[r2SCAN+rVV10] chromium sulfide chloride (CrSCl) (P3m1), pressure: 2 GPa: volume = 19 Å³/atom
[PET-OMAD-S (machine-learned potential)] epsilon-SnCu3 (Pmmn): lowest optical phonon at the zone centre (negative if imaginary) = 40.11 cm⁻¹
[r2SCAN+rVV10] Cr2PtO8 (C2/m): elastic constant (C44) = 33.4 GPa, elastic constant (C55) = 26.6 GPa, elastic constant (C66) = 30.0 GPa, elastic constant (C15) = 8.8 GPa, elastic constant (C25) = -10.2 GPa, elastic constant (C35) = 4.2 GPa
[r2SCAN] MgAl4 (Immm): plasma frequency = 10.26 eV, rms Fermi velocity = 13.6 ×10⁵ m/s, resistivity times mean free path = 6.66 ×10⁻¹⁶ Ω m², lowest plasma frequency = 10.08 eV, highest plasma frequency = 10.57 eV, resistivity times mean free path along best axis = 6.26 ×10⁻¹⁶ Ω m²
[r2SCAN] C15 Fe2La: density of states within about 0.2 eV of the Fermi level = 0.984 states/eV per atom, spin polarisation near the Fermi level = -56.90 %, shear modulus (Hill average) = 24.26 GPa, Young's modulus (Hill average) = 66.05 GPa, elastic constant C11 = 96.21 GPa, elastic constant C12 = 70.70 GPa
[r2SCAN+rVV10] ZnAs (010) [Pbca]/InGaSb2 (100) [P-4m2] [zincblende (110)] junction: work of separation = 0.73 J/m², shortest distance across = 2.40 Å, interface dipole = -0.07 eV
[r2SCAN] holmium pyrogermanate (Ho2Ge2O7) (P4_12_12): volume = 13 Å³/atom
[r2SCAN] MoW3 (P4/mmm), (110) slab, terminated by a half-occupied layer of WMo over 2 W: mean surface energy = 4.10 J/m², mean tensile surface stress averaged over directions = 3.1 N/m
[r2SCAN] Ga9Co4Y11 (Cmmm): volume = 21 Å³/atom
[HSE06] Mo2O3 (R-3c): formation energy = -1.7 eV/atom
[r2SCAN] AlPtRuSc (F-43m): colour CIELAB (L*) = 72, colour CIELAB (a*) = 8, colour CIELAB (b*) = 5, colour CIELAB (C*) = 10
[r2SCAN+rVV10 with HSE06 band edges] Bi2O3 (10-1) [P2_1/c]/Ga2AsP (001) [P-4m2] [zincblende (100)] interface: valence offset (film less substrate) = -1.69 eV